DFT results

Pd₄SrP₂ (P4₂/mnm) / r²SCAN / bulk modulus B 123 GPa